Calculated properties

## Ga₄CaO₇ (C2/c, #15), temperature: 600 K
DFT-r2SCAN results
phonon frequency below which 50% of the heat is carried: 61 cm^-1
phonon frequency below which 90% of the heat is carried: 200 cm^-1

## BaY2MnS5 (I4/mcm), at 300 K
DFT-r2SCAN results
phonon frequency below which 50% of the heat is carried: 44 cm^-1
phonon frequency below which 90% of the heat is carried: 154 cm^-1